First-principles data

| Crystal | Space group | Case | Theory | Remark | Result | lab value |
|---|---|---|---|---|---|---|
| RhGaSe3 | R3m | - | r2SCAN+rVV10 | - | ΔEf -0.59 eV atom⁻¹ | - |
| Zn2Pd2CaBa | P-3m1 | - | r²SCAN | - | Ba 5d contribution to N(EF) in states per eV per Ba atom 0.53; Ca 3d contribution to N(EF) in states per eV per Ca atom 0.28; Pd 4d contribution to N(EF) in states per eV per Pd atom 0.10; Zn 3d contribution to N(EF) in states per eV per Zn atom 0.005 | - |
| hexagonal Bi2Ge2Te5 | - | - | r2SCAN+D4 | - | mass per unit volume 7.08 g/cc; energy above the convex hull of competing phases 43 meV/atom | density 7.17 g/cm³ (trigonal, 293 K, calculated from lattice parameters) |
| Ca2NiNb2O8 | C2/c | - | r2SCAN+U | - | mean net atomic charge of Ca from Bader analysis 1.58 e; mean net atomic charge of Ni from Bader analysis 1.40 e; mean net atomic charge of Nb from Bader analysis 2.80 e; mean net atomic charge of O from Bader analysis -1.27 e | - |
| RuAs3O9 | P-1 | - | r²SCAN | - | E_above_hull 67 meV/atom; atomization energy per atom 4.26 eV atom⁻¹; mass per unit volume 3.79 g/cc | - |
| MgB9N | R-3m | - | r²SCAN | - | me* (DOS) 0.96 m_0; Nc at 300 K 2.4e+19 cm^-3; ΔE to next CB 0.40 eV; mh 0.81 m_0; hole DOS mass mdh 1.8 m_0; effective DOS Nv (T = 300 K) 5.9e+19 cm^-3 | - |
| HfV3Ru4 | P4/mmm | - | GGA-PBEsol | - | net spin moment 0.23 μB/atom | - |
| CuSe2Cl | P21/c | - | r2SCAN+rVV10 | - | volume per atom 23.3 Å³/atom | - |
| AlMnBa2N3 | P-1 | - | r²SCAN | - | ΔEf -0.91 eV atom⁻¹ | - |
| CuIr2Sr2Si3 | Amm2 | - | r²SCAN | - | dNN(Cu–Si) 2.39 Å; dNN(Ir–Si) 2.41 Å; dNN(Sr–Si) 3.14 Å; dNN(Sr–Cu) 3.15 Å | - |
| InSc3N2 | P63/mmc | - | r²SCAN | - | intraband plasma frequency 4.11 eV; RMS Fermi velocity 5.34 ×10⁵ m/s; ρ0λ product 16.6 ×10⁻¹⁶ Ω m²; lowest Drude plasma frequency 1.09 eV; largest principal plasma frequency 4.98 eV; product of resistivity and electron mean free path along the most favourable axis 11.4 ×10⁻¹⁶ Ω m² | - |
| MnHf4P6O24 | R-3 | - | r2SCAN+U | - | absolute difference between majority- and minority-spin VBM energies 0.00 eV; onset of opposite-spin states above the bottom of the conduction band 0.66 eV | - |
| KC6O3NH2Cl2 | P-1 | holes | HSE06+SOC | - | peak thermoelectric power factor per relaxation time at 300 K 7.5 ×10¹⁰ W/(m K² s); peak thermoelectric power factor per relaxation time at 600 K 12 ×10¹⁰ W/(m K² s); peak thermoelectric power factor per relaxation time at 900 K 14 ×10¹⁰ W/(m K² s) | - |
| Na2AuBi | Cmcm | (110) surface, ending in half a plane of Na over Bi, from the bulk band edges | r2SCAN+rVV10 | - | surface electron affinity 2.91 eV | - |
| Cd2AgSbSe4 | Cm | - | r²SCAN | - | ΔEf -0.42 eV atom⁻¹ | - |
| Mo2GeSi3 | C2 | - | SG4 | - | calculated bandgap 0.00 eV | - |
| NpTlLiS3 | Cmcm | - | r²SCAN | - | 3p-projected electron count per S site in the occupied bands 4.6; occupied S 3p band center relative to the valence band maximum -2.15 eV | - |
| ytterbium(II) bromide | Pbca | - | r2SCAN+rVV10 | - | me* (DOS) 0.29 m_0; Nc at 300 K 3.9e+18 cm^-3; ΔE to next CB 0.47 eV; energy separation ΔE to the next valence band 0.00 eV | - |
| Cu2PdMg3 | P4/mmm | - | r²SCAN | - | volume per atom 15.4 Å³/atom | - |
| NiPdSi2 | Pmc21 | - | r²SCAN | - | Vzz at the Ni nucleus -1.08 ×10²¹ V/m²; electric field gradient asymmetry η at the nickel nucleus 0.99; magnitude of the Ni quadrupole coupling constant 4.23 MHz; highest ν_NQR(Ni) 2.44 MHz; Vzz at the Pd nucleus 2.88 ×10²¹ V/m²; electric field gradient asymmetry η at the palladium nucleus 0.55 | - |
| Sc2CrN3 | C2/m | - | GGA-PBEsol | - | net spin moment 0.00 μB/atom | - |
| glassy Ta2O5–ZrO2 (58.7 mol% Ta2O5, 41.3 mol% ZrO2) | - | - | r2SCAN+rVV10 | a learned potential made the glass | harmonic heat capacity at 500 K 0.379 kJ/(kg K); harmonic heat capacity at 600 K 0.393 kJ/(kg K) | - |
| Ni8W | I4/mmm | - | r²SCAN | - | net spin moment 0.18 μB/atom | - |
| GaAuMgLa | F-43m | - | r²SCAN | - | N(EF) with SOC 0.39 per eV per atom | - |